With hybrid DFT (HSE06), we obtain for MoPtNi2 (I-4m2) a unit cell volume (8 atoms) of 101.3 Å³ and a volume per atom of 12.67 Å³.